MACE-MPA-0+D3(BJ) (machine-learned potential) predicts that MgCdZnO3 in P21 has a cell volume V of 159.1 Å³ and a number of atoms in the cell of 12.
r2SCAN gives Ho₃AlC in Pm3̄m a unit cell volume (Z = 1) of 113.3 Å³.
PBEsol predicts that Se in C2/m has a unit cell volume (6 atoms) of 131.1 Å³.
r2SCAN+rVV10 predicts that Cs₄SeF₂ in Cmcm has a cell volume of 936.9 Å³ and a number of atoms in the cell of 28.
PBEsol gives CdHfO₃ in Cm a conventional cell volume of 245.5 Å³, a number of formula units Z of 4 and a volume per atom of 12.27 Å³.
rev-vdW-DF2 gives rock-salt YN a volume of the unit cell (8 atoms) of 117.0 Å³.
r2SCAN predicts that BaCdFeH6 in F-43m has a volume of the conventional unit cell of 394.8 Å³, a number of formula units Z of 4 and a volume per atom of 10.97 Å³.
PBEsol predicts that CuAu-I-type Ga₂AsSb has a unit cell volume (4 atoms) of 103.0 Å³ and a volume per atom of 25.75 Å³.